Computed values

* Sr₂PbO₄ (strontium orthoplumbate) [Pbam], p-type carriers: r2SCAN with spin–orbit coupling Seebeck coefficient at 300 K (doping 1e+18 per cm³) 692 μV/K, Seebeck coefficient at 300 K (doping 1e+19 per cm³) 494 μV/K, Seebeck coefficient at 300 K (doping 1e+20 per cm³) 300 μV/K, Seebeck coefficient at 300 K (doping 1e+21 per cm³) 133 μV/K
* Ti5VS10 [P-1]: r2SCAN meta-GGA elastic constant (C45) -0.4 GPa, elastic constant (C46) -3.0 GPa, elastic constant (C56) 11.3 GPa
* CsAg₂Cl₂I [P2₁/m]: MACE-MPA-0 (machine-learned potential) lowest optical phonon at the zone centre (negative if imaginary) 23.54 cm⁻¹
* AgMnO₂ [C2/m]: r2SCAN+U electron density of states mass 1.6 m_e, effective density of conduction states at 300 K 5.1e+19 per cm³, distance to the next conduction band of its spin 1.12 eV, hole mass 2.4 m_e, hole density of states mass 4.1 m_e, effective density of valence states at 300 K 2.1e+20 per cm³
* TiV₂Si₂C₅ [P3m1]: GGA-PBEsol computed band gap 0.00 eV
* SrAlBi [Pnma]: r2SCAN+rVV10 permittivity at 633 nm (ε1) 12, permittivity at 633 nm (ε2) 19
* Sc₀.₂₅Ca₀.₇₅Cu₂Si₂ [I4/mmm], random mixed crystal: r2SCAN meta-GGA volume 15.6 Å³/atom
* MgPtGa [P6₃/mmc]: HSE12 density of states within about 0.4 eV of the Fermi level 0.237 states/eV per atom
* ZrSe₂Br₂ [P-1]: r2SCAN+rVV10 mean Bader charge (Zr) 2.05 e, mean Bader charge (Se) -0.41 e, mean Bader charge (Br) -0.61 e
* ZnS0.0625Se0.9375/Ge on GaAs(110): HSE06 with spin–orbit coupling hole barrier from the first layer into the second -1.577 eV, computed first layer's gap 2.326 eV, computed second layer's gap 0.711 eV
* Y6MnSn2 [P-62m], (10-10) surface, 7.0 Å film: r2SCAN meta-GGA mean distance to the nearest neighbour 3.044 Å, distance between the film's outermost nuclei 5.400 Å, shortest distance between two atoms 2.983 Å
* Cu₃MgScSe₄ [P-43m]: r2SCAN meta-GGA elastic constant (C11) 92.6 GPa, elastic constant (C12) 48.2 GPa, elastic constant (C44) 24.5 GPa
* SrCa₂Se₃ [Immm]: r2SCAN+rVV10 shear modulus 34.5 GPa, Young's modulus 84.4 GPa, Poisson ratio 0.22, density 4.10 g/cm³, hydrostatic bulk modulus 51.1 GPa, universal anisotropy index 0.47
* Ti₆Pd₅Al [Immm]: r2SCAN meta-GGA net moment 0.00 μB/atom
* Ni₅Sn [C2/m]: r2SCAN meta-GGA energy of formation -0.03 eV/atom
* K₅V₃Br₁₂ [P-62m]: HSE06 hybrid DFT computed band gap 0.00 eV
* C₉H₁₁FN₂O₃ [P-1]: r2SCAN+rVV10 shear modulus 6.7 GPa, Young's modulus 17.4 GPa, Poisson ratio 0.30, density 1.60 g/cm³, hydrostatic bulk modulus 12.8 GPa, universal anisotropy index 3.6
* Mg3ZnS4 [P-43m], interstitial H, in the growth that favours it most: r2SCAN with HSE06 band edges formation energy with Fermi level at valence band top (charge +1) -0.33 eV, formation energy with Fermi level at valence band top (charge 0) 2.84 eV, formation energy with Fermi level at valence band top (charge -1) 4.59 eV
* Ag₈Al [I4/mmm]: HISS bulk modulus 93 GPa
* Zr₃Fe [P4/mmm], Mn substitutional on Fe (MnFe), on 1 of 8 sublattice sites: r2SCAN meta-GGA (remark: doubtful) substitution energy -0.04 eV
* Mg₂Pd₃Bi₂ [R3m]: r2SCAN meta-GGA mean interband ε2 from 800 to 2500 nm 18
* W₂Mo₅ [R-3m]: r2SCAN meta-GGA shear modulus 138 GPa, Young's modulus 356 GPa, Poisson ratio 0.29, density 12.8 g/cm³, hydrostatic bulk modulus 286 GPa, universal anisotropy index 0.16
* Cs4SiGeS6 [Cm]: GGA-PBEsol shear modulus (Hill average) 6.68 GPa, Young's modulus (Hill average) 17.55 GPa, highest zone-centre vibration of the computed cell 570.9 cm⁻¹, energy of mixing from Cs2SiS3 and Cs2GeS3 in the C2/m structure 0.639 meV/atom, Poisson's ratio (Hill average) 0.313, longitudinal speed of sound in a polycrystal 2.658 km/s
* orthorhombic cesium lead tribromide, electrons as charge carriers: r2SCAN with spin–orbit coupling Seebeck coefficient at 900 K (doping 1e+18 per cm³) -670 μV/K, Seebeck coefficient at 900 K (doping 1e+19 per cm³) -471 μV/K, Seebeck coefficient at 900 K (doping 1e+20 per cm³) -274 μV/K, Seebeck coefficient at 900 K (doping 1e+21 per cm³) -94 μV/K
* wolframite-type MgWO4 [P2/c]: Boltzmann equation in r2SCAN+U share of the lattice thermal conductivity that is tunnelling between modes at 300 K by the Boltzmann equation in r2SCAN+U 4.00 %, ratio of the best direction's lattice thermal conductivity to the worst's at 300 K by the Boltzmann equation in r2SCAN+U 1.90, lattice thermal conductivity in its worst direction at 300 K by the Boltzmann equation in r2SCAN+U 5.56 W/(m K), mean width of the phonons, as a share of their frequency, at 300 K by the Boltzmann equation in r2SCAN+U 1.60 %, mean lattice thermal conductivity in r2SCAN+U at 300 K 7.70 W/(m K)
* C₁₆H₆O₈Pb₂ [C2/m]: r2SCAN+rVV10 bulk over shear modulus 2.44, longitudinal sound speed 3.84 km/s, transverse sound speed 1.98 km/s, mean sound speed 2.21 km/s, Debye temperature 298 K, minimum lattice thermal conductivity 0.88 W/(m K)
* Tl₂MnU₂Se₆ [C2/m]: r2SCAN+rVV10 electrons per atom (filled shells, Tl 6s) 1.9, band centre from the Fermi level (filled shells, Tl 6s) -5.14 eV, electrons per atom (filled shells, Tl 6p) 0.9, electrons per atom (filled shells, Mn 3d) 5.3, band centre from the Fermi level (filled shells, Mn 3d) -3.65 eV, electrons per atom (filled shells, U 6d) 2.4
* SnNbAsO6 [P312]: GGA-PBEsol lowest optical phonon at the zone centre (negative if imaginary) -136.5 cm⁻¹
* Ga2AlP2Sb [Cm]: GW (G₀W₀@r2SCAN) computed band gap 1.47 eV
* Co5Al [Cmmm]: r2SCAN meta-GGA net moment 1.37 μB/atom
* HfZrO₄ (HZO) [P2₁]: r2SCAN meta-GGA computed band gap 4.59 eV
* LaMg₂PtSn [I4mm]: r2SCAN meta-GGA permittivity at 633 nm (ε1) -8.3, permittivity at 633 nm (ε2) 17